Calculated properties

1. HfZrNiAs (P2₁/m): DFT (r2SCAN) shear modulus G 89.4 GPa, modulus of elasticity 225 GPa, Poisson's ratio 0.26, density 9.65 g/cm³, inverse volume compressibility 156 GPa, universal anisotropy index A^U 0.30